First-principles data

* C₁₆H₁₄FeN₅O₃S (space group P1̄, no. 2): r²SCAN+rVV10 iron electric field gradient (Vzz) -4.77 ×10²¹ V/m², asymmetry parameter η of the Fe EFG tensor 0.71, sulfur electric field gradient (Vzz) 17.8 ×10²¹ V/m², asymmetry parameter η of the S EFG tensor 0.85, unsigned quadrupole coupling constant (QCC) of S 29.9 MHz, highest nuclear quadrupole resonance frequency of sulfur 16.6 MHz